First-principles data

Task: estimate the DFT-r2SCAN result for Nb₂SrLiO₆F in I4̄m2.
Answer: fluorine electric field gradient (V_zz) 2.95 ×10²¹ V/m² and asymmetry parameter η of the F EFG tensor 0.00

Task: estimate the DFT-r2SCAN result for Sr2Ga3Al4Ge in P-4m2.
Answer: strontium electric field gradient (V_zz) 1.47 ×10²¹ V/m², asymmetry parameter η of the Sr EFG tensor 0.63, Sr quadrupolar coupling constant C_Q (absolute value) 10.8 MHz, position of the highest-frequency peak in the strontium NQR spectrum 1.75 MHz, germanium electric field gradient (V_zz) -9.27 ×10²¹ V/m² and asymmetry parameter η of the Ge EFG tensor 0.00

Q: What does DFT-r2SCAN give for Ag₂Mg₃Y in P6/mmm?
A: The yttrium electric field gradient (V_zz) is 1.98 ×10²¹ V/m², the asymmetry parameter η of the Y EFG tensor is 0.00, the magnesium electric field gradient (V_zz) is 1.31 ×10²¹ V/m², the asymmetry parameter η of the Mg EFG tensor is 0.42, the Mg quadrupolar coupling constant C_Q (absolute value) is 6.30 MHz and the position of the highest-frequency peak in the magnesium NQR spectrum is 1.83 MHz.

Q: What does DFT-r2SCAN give for Pt₂Pd₂Fe₃ in C2/m?
A: The palladium electric field gradient (V_zz) is 3.04 ×10²¹ V/m², the asymmetry parameter η of the Pd EFG tensor is 0.89, the Pd quadrupolar coupling constant C_Q (absolute value) is 48.5 MHz and the position of the highest-frequency peak in the palladium NQR spectrum is 13.1 MHz.